DFT results

RuLa2P (No. 38) / PBEsol / unit cell volume: 183.1 Å³ / number of formula units Z: 2
A15 AuTa3 / HSE06 / unit cell volume: 141.7 Å³ / number of formula units Z: 2
InKSe2 (No. 122) / M06-SX / unit-cell volume: 508.2 Å³ / number of atoms in the cell: 16
MnSrBaTe3 (No. 62) / r2SCAN+rVV10 / unit cell volume (Z = 4): 829.7 Å³ / volume per atom: 34.57 Å³
GeTeSe (Pmm2) / r2SCAN+rVV10 / cell volume V: 85.74 Å³ / number of atoms in the cell: 3
Bi2ZnK4 (No. 20) / PET-OMat-S (machine-learned potential) / volume of the conventional unit cell (28 atoms): 1201 Å³ / volume per atom: 42.89 Å³
Ta2BSe2 (No. 164) / HSE06+D3 / cell volume V (5 atoms): 83.65 Å³ / volume per atom: 16.73 Å³
CuMgBa (No. 129) / PBEsol / cell volume: 170.0 Å³ / number of formula units Z: 2
AuCuY2Mg3 (No. 38) / PBEsol / unit-cell volume (14 atoms): 317.3 Å³
Ti2B2N (No. 166) / r²SCAN / volume of the conventional unit cell (hexagonal axes, 15 atoms): 134.1 Å³ / volume per atom: 8.940 Å³
Co2MoW2Ta (No. 42) / r²SCAN / unit cell volume (24 atoms): 341.8 Å³
GaSc6N7 (No. 139) / r²SCAN / cell volume V (28 atoms): 312.0 Å³